Calculated properties

[r2SCAN+U] MgCr3O13P3 in P21/m: nearest neighbours (P–O) = 1.50 Å, nearest neighbours (Cr–O) = 1.89 Å, nearest neighbours (Mg–O) = 2.03 Å
[r2SCAN+rVV10] K4PtP2S8 in P-1: nearest neighbours (P–S) = 2.01 Å, nearest neighbours (Pt–S) = 2.34 Å, nearest neighbours (K–S) = 3.08 Å